We ran LDA on O1-nickel(IV) oxide and found that its calculated minimum direct energy gap is 0.998 eV.